We ran GGA-PBEsol on GeHfO4 (Cmmm) and found that its cell volume is 132.6 Å³ and its number of atoms in the cell is 12.
We ran HSE on Sc4HfTiIn6 (I4/mmm, #139) (remark: doubtful) and found that its volume of the conventional unit cell is 520.6 Å³ and its number of atoms in the cell is 24.
When GaTiO3 (Pbca, #61) is calculated with r2SCAN+U, the volume of the unit cell (Z = 8) is 478.4 Å³.
We ran r²SCAN on Li2Fe4GeAs3 (P4mm, #99) and found that its cell volume V is 188.5 Å³ and its number of formula units Z is 1.
We ran HSE on La2MnSn (R3m, #160) (remark: not the ground state) and found that its unit cell volume (hexagonal axes) is 370.3 Å³ and its number of atoms in the cell is 12.
We ran LDA on Na4IrO4 (I4/m, #87) and found that its unit-cell volume (18 atoms) is 225.6 Å³.
When NaBa2O6Cl (Fm-3m, #225) is calculated with rSCAN, the cell volume (40 atoms) is 517.0 Å³ and the volume per atom is 12.93 Å³.
We ran r2SCAN+rVV10 on AgSbSe (Pnma, #62) and found that its unit cell volume is 346.6 Å³, its number of formula units Z is 4 and its volume per atom is 28.88 Å³.
We ran PET-OMAD-S (machine-learned potential) on BiTaS2 (R-3m, #166) and found that its volume of the unit cell (hexagonal axes, Z = 3) is 232.3 Å³.
We ran GGA-PBEsol on TiTa6CrP8 (Cmm2, #35) and found that its conventional cell volume (Z = 2) is 478.1 Å³ and its volume per atom is 14.94 Å³.
We ran PET-OMAD-S (machine-learned potential) on BeZn4Se5 (I-4) and found that its volume of the unit cell (Z = 2) is 422.8 Å³.
We ran r²SCAN on Hf4Ta2O13 (Ima2, #46) and found that its volume of the unit cell is 799.5 Å³ and its number of formula units Z is 4.
We ran PET-OMAD-S (machine-learned potential) on RuPt3 (P4/mmm, #123) and found that its unit cell volume (Z = 1) is 58.21 Å³ and its volume per atom is 14.55 Å³.
When δ′-NbN (P63/mmc) is calculated with PET-OMAD-S (machine-learned potential), the unit cell volume (4 atoms) is 41.80 Å³.
When VSiO2 (R-3m, #166) is calculated with GGA-PBEsol, the volume of the conventional unit cell (hexagonal axes) is 114.5 Å³ and the number of formula units Z is 3.
We ran r²SCAN on Sr2Au4SnSi3 (P-4m2, #115) and found that its unit-cell volume (10 atoms) is 212.1 Å³.
We ran GGA-PBEsol on CsKMg2Sb2 (P4mm, #99) and found that its volume of the conventional unit cell is 203.0 Å³, its number of formula units Z is 1 and its volume per atom is 33.83 Å³.
We ran PET-OMAD-S (machine-learned potential) on Nb2MoGe2 (P4/mbm, #127) and found that its cell volume is 159.0 Å³ and its number of atoms in the cell is 10.
When Hf7AsO16 (P1, #1) is calculated with r²SCAN, the volume of the unit cell is 553.9 Å³, the number of atoms in the cell is 48 and the volume per atom is 11.54 Å³.
We ran GGA-PBEsol on Ca2Ge3O8 (C2/m, #12) and found that its volume of the unit cell (26 atoms) is 302.9 Å³ and its volume per atom is 11.65 Å³.
We ran LDA on AgAlSiTe2Se2 (C2, #5) and found that its conventional cell volume (14 atoms) is 360.9 Å³ and its volume per atom is 25.78 Å³.
When CoPtNi6Si8 (Pm) is calculated with GGA-PBEsol, the volume of the conventional unit cell (Z = 1) is 194.5 Å³.
We ran r²SCAN on Ho2Pt (Pnma, #62) and found that its unit-cell volume is 291.0 Å³ and its number of atoms in the cell is 12.
When Al5P4Bi (I-4, #82) is calculated with GGA-PBEsol, the volume of the conventional unit cell is 445.0 Å³ and the number of formula units Z is 2.
We ran GGA-PBEsol on In4N2PSb (Amm2, #38) and found that its conventional cell volume is 349.0 Å³ and its number of formula units Z is 2.
When KFeSi3O8 (P3, #143) is calculated with r2SCAN+U, the unit cell volume is 192.8 Å³ and the number of formula units Z is 1.
When TiFe15P64 (C2, #5) is calculated with r²SCAN, the conventional cell volume is 2288 Å³ and the number of atoms in the cell is 160.
When GaInAsSb (P3m1, #156) is calculated with PET-OMat-S (machine-learned potential), the unit cell volume is 119.4 Å³, the number of formula units Z is 1 and the volume per atom is 29.85 Å³.
When SrMg2BiSb (Cmcm, #63) is calculated with PET-OMAD-S (machine-learned potential), the conventional cell volume (Z = 4) is 585.6 Å³.
When TlLi3Se2 (Cmme, #67) is calculated with PET-OMat-S (machine-learned potential), the unit cell volume (Z = 4) is 775.7 Å³.
We ran r²SCAN on BaBi2SnS5 (Cmcm, #63) and found that its unit cell volume (Z = 4) is 967.7 Å³.
When TlCl3 (C2/m) is calculated with r2SCAN+rVV10, the unit-cell volume is 442.6 Å³ and the number of atoms in the cell is 16.